Task: estimate the optB88-vdW+U result for KSrZr₂O₆ (P4/mmm).
Answer: computed bandgap energy 0.00 eV